| compound | space group | system | functional | longitudinal elastic stiffness given to AMSET [GPa] |
|---|---|---|---|---|
| ullmannite-type BiIrTe | - | temperature: 600, bands: hse06, carriers: holes, doping: 19 | strained cells' stresses (r2SCAN+rVV10) | 228 |
| CdAs2 | #33 | temperature: 300, bands: hse06, carriers: holes, doping: 19 | strained cells' stresses (r2SCAN+rVV10) | 82 |